First-principles data

RuIr2Co2 [R-3m] by DFT-PBEsol → volume of the conventional unit cell (hexagonal axes, 15 atoms) 189.3 Å³
InAgSeS [R3m] by PET-OMAD-S (machine-learned potential) → volume of the conventional unit cell (hexagonal axes, 12 atoms) 244.7 Å³
AuTlS2 [P4/mbm] by DFT-r2SCAN → volume of the conventional unit cell 201.6 Å³, number of atoms in the cell 8
Cu2CdSiS4 [Pmn21] by DFT-r2SCAN → volume of the conventional unit cell (Z = 2) 305.8 Å³
Bi2Sr2Te5 [P-3m1] by rev-vdW-DF2 → volume of the conventional unit cell (9 atoms) 322.7 Å³
V4Cr3 [Cm] by DFT-r2SCAN → volume of the conventional unit cell 177.5 Å³, number of formula units Z 2, volume per atom 12.68 Å³
Pd2Se3Cl [P-1] by r2SCAN+rVV10 → volume of the conventional unit cell 265.0 Å³, number of atoms in the cell 12, volume per atom 22.08 Å³
GaP by DFT-PBEsol → volume of the conventional unit cell 161.0 Å³, number of formula units Z 4, volume per atom 20.12 Å³
orthorhombic ScLaO3 [Pnma] by B3LYP → volume of the conventional unit cell 272.6 Å³, number of atoms in the cell 20, volume per atom 13.63 Å³
SrAu2GeS2Se2 [C2] by AM05 → volume of the conventional unit cell 412.9 Å³, number of formula units Z 2
LiRb5SOTe [P4mm] by DFT-r2SCAN → volume of the conventional unit cell 353.2 Å³, number of formula units Z 1
double perovskite TaDyBa2O6 [I4/m] by DFT-r2SCAN → volume of the conventional unit cell 302.0 Å³, number of atoms in the cell 20
UMnCd2O6 [R3] by r2SCAN+U → volume of the conventional unit cell (hexagonal axes, Z = 3) 407.4 Å³
CsFeSnS3 [Fmmm] by r2SCAN+rVV10 → volume of the conventional unit cell (48 atoms) 1300 Å³
KFeF3 [P4/mmm] by MACE-MPA-0 (machine-learned potential) → volume of the conventional unit cell (Z = 1) 74.82 Å³
AlPtTi6 [Pm-3] by DFT-PBEsol → volume of the conventional unit cell (Z = 1) 126.0 Å³